Simulation summary

When tetragonal intermetallic VIrPtZn (space group P4mm) is calculated with r2SCAN, the unscreened plasma energy of free electrons is 4.24 eV, the least unscreened plasma energy over polarisations is 3.35 eV, the lowest plasmon is 12.73 eV, the plasmonic quality −ε1/ε2 at 633 nm is 0.14, the sunlight absorbed by an opaque piece is 37 % and the daylight through a 10 nm film is 16 %.
When orthorhombic GdNpPO (space group Pmc21) is calculated with r2SCAN, the mean Bader charge (Gd) is 1.57 e, the mean Bader charge (Np) is 1.59 e, the mean Bader charge (P) is -1.72 e and the mean Bader charge (O) is -1.43 e.
When orthorhombic barium magnesium arsenide Ba2MgAs2 (space group Cmc21) is calculated with r2SCAN+rVV10, the rms displacement at 298 K (Ba, a) is 0.103 Å, the rms displacement at 298 K (Ba, b) is 0.111 Å, the rms displacement at 298 K (Ba, c) is 0.110 Å, the rms displacement at 298 K (Mg, a) is 0.098 Å, the rms displacement at 298 K (Mg, b) is 0.112 Å and the rms displacement at 298 K (Mg, c) is 0.120 Å.
When the (H_i + V_S) complex in tungstenite (tungsten disulfide) (space group P63/mmc) is calculated with HSE06, the binding energy (positive if they attract) (v_S(0) + H_i(+1) → v_S–H_i(+1)) is 1.41 eV, the binding energy (positive if they attract) (v_S(0) + H_i(0) → v_S–H_i(0)) is 2.16 eV and the binding energy (positive if they attract) (v_S(-1) + H_i(0) → v_S–H_i(-1)) is 2.32 eV.
When GaGeAsSe glass (atomic ratio Ga:Ge:As:Se = 6:14:18:62) is calculated with r2SCAN+rVV10 (remark: a learned potential made the glass), the electronic dielectric constant is 7.14 and the static dielectric constant is 11.1.
When tetragonal intermetallic TaIrAl2 (space group P4/mmm) is calculated with r2SCAN, the mean interband ε2 from 800 to 2500 nm is 26.
We ran LDA on monoclinic tantalum tin platinum sulfide TaSn2Pt2S10 (space group C2/m) (cell parameters taken from TaSn2Pt2Se10) and found that its calculated band gap is 0.00 eV.
We ran HSE06 on monoclinic (NH4)3P3O6N3H3·H2O (space group P21) and found that its calculated band gap is 6.46 eV.
When Ba4SrLa3Te8 (space group R-3m) is calculated with r2SCAN+rVV10, the states at the Fermi level is 0.43 per eV per atom.
We ran r2SCAN on tetragonal lanthanum nickel rhodium arsenide LaNiRhAs2 (space group P4/nmm) and found that its elastic constant (C11) is 201 GPa, its elastic constant (C12) is 88.9 GPa, its elastic constant (C13) is 101 GPa, its elastic constant (C33) is 218 GPa, its elastic constant (C44) is 81.7 GPa and its elastic constant (C66) is 49.8 GPa.
When V3W3Mo2 (space group Immm) is calculated with r2SCAN, the states at the Fermi level is 0.50 per eV per atom.
We ran HSE06 on F_O in orthorhombic zinc indium aluminum oxide ZnInAlO4 (space group Cmcm) (on the 8f position with (x, y, z) = (0, 0.24, 0.52)) and found that its transition level above valence band (+1/0) is 3.30 eV and its transition level below conduction band (+1/0) is 0.03 eV.
When orthorhombic intermetallic TiCuZnGa (space group Pmmm) is calculated with PBEsol, the lowest optical phonon at the zone centre (negative if imaginary) is 131.1 cm⁻¹, the electron-phonon coupling constant λ is 0.331 and the electrons' mean free path at 300 K is 5.765 nm.
When orthorhombic Nd6N3S4Cl (space group Pnma) is calculated with r2SCAN, the volume is 22.5 Å³ per atom.
We ran r2SCAN+rVV10 on tetragonal MgSiAs2(001) on monoclinic Ga2O3(100) and found that its work of separation is 0.753 J/m², its shortest distance across is 2.03 Å and its interface dipole is 0.460 eV.
When tetragonal strontium disulfide (space group I4/mcm) is calculated with r2SCAN with spin–orbit coupling, the undoped conductivity over relaxation time (a, 900 K) is 0.00053 ×10¹⁸ per Ω m s and the undoped conductivity over relaxation time (c, 900 K) is 8.7e-05 ×10¹⁸ per Ω m s.
When Cs3TlCo2F8 (space group P-3m1) is calculated with HSE06, the sizes of the largest moments within atomic spheres (Co) is 2.50 μB.
We ran r2SCAN on monoclinic europium phosphate (space group P21/c) and found that its effective density of valence states at 300 K is 3.4e+20 per cm³, its distance to the next valence band of its spin is 0.00 eV and its distance to the valence top of the other spin is 0.18 eV.
When hexagonal titanium copper carbide Ti4CuC3 (space group P63/mmc) is calculated with r2SCAN, the nearest neighbours (Ti–C) is 2.08 Å and the nearest neighbours (Ti–Cu) is 2.69 Å.
When triclinic C26H30N12O8 (space group P-1) is calculated with r2SCAN+rVV10, the nearest neighbours (H–N) is 1.01 Å, the nearest neighbours (H–O) is 1.02 Å, the nearest neighbours (C–H) is 1.08 Å, the nearest neighbours (C–O) is 1.22 Å and the nearest neighbours (C–N) is 1.33 Å.
When V_Ni^0 (next to 1 Ca and 11 Ni) in tetragonal intermetallic CaNi8 (space group I4/mmm) (Ca-rich case, periodic cell with 27 atoms) is calculated with PET-OMat-S (machine-learned potential), the defect formation energy is 0.95 eV.
We ran r2SCAN on the (11-20) 27R-silicon carbide surface and found that its surface ionization energy is 5.58 eV. Experiment gives SiC (phase not stated) a surface ionisation energy of 6.46 eV (p-type; sum of electron affinity and band gap).
We ran r2SCAN with spin–orbit coupling on conduction electrons in orthorhombic barium silver tin selenide BaAg2SnSe4 (space group I222) (remark: The undoped crystal's own electrons and holes change the coefficient by 10 μV/K or more up to 10¹⁸ per cm³ at 600 K and up to 10¹⁹ at 900 K, and the second set's often at heavier doping and lower temperature too. Those values hang on the gap, and on giving electrons and holes the same relaxation time. r2SCAN usually makes a gap too narrow. HSE06 gives these bands a gap of 0.88 eV) and found that its Seebeck coefficient at 600 K (doping 1e+18 per cm³) is -386 μV/K, its Seebeck coefficient at 600 K (doping 1e+19 per cm³) is -253 μV/K, its Seebeck coefficient at 600 K (doping 1e+20 per cm³) is -121 μV/K and its Seebeck coefficient at 600 K (doping 1e+21 per cm³) is -72 μV/K.
We ran r2SCAN on the (021) orthorhombic intermetallic CaIrZn surface (space group Cmcm) and found that its surface energy is 1.18 J/m².